Calculated properties

Compound & Space group & Functional & Result & experiment \\
\hline
ordered V$_2$CSn$_{0.5}$Ge$_{0.5}$ & P$\bar{6}$m2, No. 187 & DFT-PBEsol & elastic constant C44 119.1 GPa; Poisson's ratio (Hill average) 0.270; longitudinal speed of sound in a polycrystal 6.719 km/s; transverse speed of sound in a polycrystal 3.774 km/s; elastic Debye temperature 541.4 K & - \\
Ba2ZnIn & P4/mmm & PET-OMat-S (machine-learned potential) & elastic constant C44 15.53 GPa; Poisson's ratio (Hill average) 0.307; longitudinal speed of sound in a polycrystal 2.690 km/s; transverse speed of sound in a polycrystal 1.418 km/s; elastic Debye temperature 141.0 K & - \\
ordered W$_{0.5}$Mo$_{0.5}$AlN$_2$ & P3m1, No. 156 & DFT-PBEsol & elastic constant C44 74.90 GPa; Poisson's ratio (Hill average) 0.320; longitudinal speed of sound in a polycrystal 7.208 km/s; transverse speed of sound in a polycrystal 3.712 km/s; elastic Debye temperature 555.5 K & - \\
B4 MgO & - & DFT-HSE06 & elastic constant C44 64.67 GPa; Poisson's ratio (Hill average) 0.320; longitudinal speed of sound in a polycrystal 8.169 km/s; transverse speed of sound in a polycrystal 4.200 km/s; elastic Debye temperature 615.2 K & MgO (Fm-3m): Debye temperature 950 K (from elastic constants, approximate value); MgO (phase not stated): Poisson's ratio 0.18 (zero pressure); MgO (rock salt, Fm-3m): longitudinal speed of sound 9.67 km/s (300 K, Hill average of single-crystal constants, ultrasonic pulse), transverse speed of sound 6.039 km/s (293 K, Hill average of single-crystal constants, resonance) \\
Na$_2$CdGeS$_4$ & I$\bar{4}$2m, No. 121 & MACE-MPA-0 (machine-learned potential) & elastic constant C44 1.25 GPa; highest zone-centre vibration of the computed cell 373.9 cm⁻¹; Poisson's ratio (Hill average) 0.396; longitudinal speed of sound in a polycrystal 3.606 km/s; transverse speed of sound in a polycrystal 1.500 km/s; elastic Debye temperature 179.9 K & - \\
Li2SrS2 & P-3m1 & PET-OMat-S (machine-learned potential) & elastic constant C44 33.95 GPa; Poisson's ratio (Hill average) 0.209; longitudinal speed of sound in a polycrystal 5.662 km/s; transverse speed of sound in a polycrystal 3.435 km/s; elastic Debye temperature 412.5 K & - \\